Nb5Te8 in C2/m, monoclinic / r2SCAN+rVV10 / net spin moment (with spin-orbit coupling) 1.78 μB per formula unit
Mn3Sn3Te2O16 in Cm, monoclinic / r2SCAN+U / net spin moment (with spin-orbit coupling) 5.00 μB per formula unit